r2SCAN predicts that KNaAs2O6 in C2/c, #15 has a V_zz(K) of 1.20 ×10²¹ V/m², a K-site field-gradient asymmetry parameter of 0.49, a K quadrupolar coupling constant C_Q (absolute value) of 1.75 MHz, a max. NQR freq. (K) of 0.909 MHz, a V_zz(Na) of -1.84 ×10²¹ V/m² and a Na-site field-gradient asymmetry parameter of 0.20.
r2SCAN predicts that NaNb13O33 in C2/m, #12 has a V_zz(Na) of 1.63 ×10²¹ V/m², a Na-site field-gradient asymmetry parameter of 0.36, a Na quadrupolar coupling constant C_Q (absolute value) of 4.09 MHz and a max. NQR freq. (Na) of 2.09 MHz.
r2SCAN+rVV10 gives UBiSb in P4/nmm, #129 a V_zz(Bi) of -60.7 ×10²¹ V/m², a Bi-site field-gradient asymmetry parameter of 0.10, a Bi quadrupolar coupling constant C_Q (absolute value) of 620 MHz, a max. NQR freq. (Bi) of 103 MHz, a V_zz(Sb) of 11.6 ×10²¹ V/m² and a Sb-site field-gradient asymmetry parameter of 0.66.
r2SCAN+U gives CdCr2PaO8 in I-4m2, #119 a V_zz(Cd) of 5.21 ×10²¹ V/m² and a Cd-site field-gradient asymmetry parameter of 0.00.
r2SCAN predicts that Sc5CAs2 in Pbam, #55 has a V_zz(C) of 1.86 ×10²¹ V/m², a C-site field-gradient asymmetry parameter of 0.60, a V_zz(As) of -6.93 ×10²¹ V/m², an As-site field-gradient asymmetry parameter of 0.86, an As quadrupolar coupling constant C_Q (absolute value) of 52.1 MHz and a max. NQR freq. (As) of 29.1 MHz.
r2SCAN gives TbDyCu2O2Se2 in P4mm, #99 a V_zz(Cu) of -0.57 ×10²¹ V/m², a Cu-site field-gradient asymmetry parameter of 0.32, a Cu quadrupolar coupling constant C_Q (absolute value) of 3.01 MHz, a max. NQR freq. (Cu) of 1.53 MHz, a V_zz(O) of 0.88 ×10²¹ V/m² and an O-site field-gradient asymmetry parameter of 0.15.
r2SCAN gives ZrTa3C4 in Pm-3m, #221 a V_zz(Zr) of 0.00 ×10²¹ V/m², a V_zz(Ta) of 5.73 ×10²¹ V/m², a Ta-site field-gradient asymmetry parameter of 0.00, a Ta quadrupolar coupling constant C_Q (absolute value) of 439 MHz and a max. NQR freq. (Ta) of 94.1 MHz.
r2SCAN gives Eu2Au3Al4Si2 in Cmmm, #65 a V_zz(Eu) of 5.03 ×10²¹ V/m², a Eu quadrupolar coupling constant C_Q (absolute value) of 110 MHz, a max. NQR freq. (Eu) of 32.9 MHz and a V_zz(Si) of 2.74 ×10²¹ V/m².